Calculated properties

| crystal | symmetry | theory | result |
|---|---|---|---|
| ZrHfC2 | #166 | PET-OMAD-S (machine-learned potential) | volume of the unit cell (hexagonal axes) 149.8 Å³; number of atoms in the cell 12 |
| Ti4Mo2TcCu | #123 | DFT-PBE | volume of the unit cell 123.0 Å³; number of atoms in the cell 8 |
| AgPdAu2Sn16 | #3 | PET-OMAD-S (machine-learned potential) | volume of the unit cell (Z = 1) 489.7 Å³ |
| LiBeN | #14 | r2SCANh | volume of the unit cell 100.2 Å³; number of atoms in the cell 12; volume per atom 8.350 Å³ |
| Mg4ZnSe5 | R3m | DFT-PBEsol | volume of the unit cell (hexagonal axes) 761.0 Å³; number of formula units Z 3; volume per atom 25.37 Å³ |
| TaO2 | #205 | SevenNet-l3i5 (machine-learned potential) | volume of the unit cell (12 atoms) 131.5 Å³; volume per atom 10.96 Å³ |
| Y2Ni3 | #64 | DFT (r2SCAN) | volume of the unit cell 346.0 Å³; number of formula units Z 4; volume per atom 17.30 Å³ |
| CaSbO2Cl | Cmcm | DFT (r2SCAN) | volume of the unit cell 344.6 Å³; number of atoms in the cell 20 |
| Y5B | R-3m | PET-OMat-S (machine-learned potential) | volume of the unit cell (hexagonal axes, Z = 3) 516.1 Å³ |
| AlSiS3 | P-31m | r2SCAN+D4 | volume of the unit cell 195.5 Å³; number of formula units Z 2 |
| Sc4GeS3 | #139 | r2SCAN+rVV10 | volume of the unit cell 293.9 Å³; number of atoms in the cell 16 |
| Sr2Mn4GaSi3 | #38 | DFT-PBEsol | volume of the unit cell 349.1 Å³; number of formula units Z 2; volume per atom 17.46 Å³ |